Computed values

At the PBE level, cubic indium monophosphide (space group F-43m, no. 216) (under an applied pressure of 8 GPa) shows a me* of 0.08 m₀. In experiments on InP (F-43m) at ambient pressure, the electron mass is 0.079 m_e (band edge).